First-principles data

Li2AuAs (space group Fm-3m) was studied in r2SCAN+D3(BJ), where its conventional cell volume equals 233.6 Å³, its number of atoms in the cell equals 16 and its volume per atom equals 14.60 Å³.